Ti5AlMo3Ni3 [Cmm2] / SG4 / unit cell volume 339.6 Å³ / number of formula units Z 2
V6C3N [R3] / MACE-MPA-0 (machine-learned potential) / unit cell volume (hexagonal axes, 30 atoms) 304.1 Å³
LaNi4Ga [Cmmm] / SG4 / unit-cell volume 171.6 Å³ / number of atoms in the cell 12 / volume per atom 14.30 Å³
Pb10S9Se [C2/m] / PET-OMAD-S (machine-learned potential) / volume of the conventional unit cell 1040 Å³ / number of formula units Z 2
Ti3SnO8 [Immm] / r²SCAN / cell volume V (Z = 2) 260.1 Å³
InGa3BP5 [Cm] / PBEsol / conventional cell volume (Z = 2) 386.9 Å³ / volume per atom 19.35 Å³
Li2Pd3 [P6_3/mmc] / r²SCAN / conventional cell volume 139.5 Å³ / number of formula units Z 2
Cs2NaRhF6 [Fm-3m] / PBEsol / volume of the conventional unit cell 660.8 Å³ / number of atoms in the cell 40
CsEuZnTe3 [Cmcm] / r2SCAN+rVV10 / cell volume V (24 atoms) 883.9 Å³ / volume per atom 36.83 Å³
In2Al3P4As [Imm2] / PBEsol / unit cell volume (20 atoms) 454.5 Å³
As2S2Se [Pnnm] / r²SCAN / unit cell volume 233.1 Å³ / number of atoms in the cell 10
Bi2MgRuO6 [P2_1/c] / r²SCAN / cell volume (20 atoms) 248.6 Å³ / volume per atom 12.43 Å³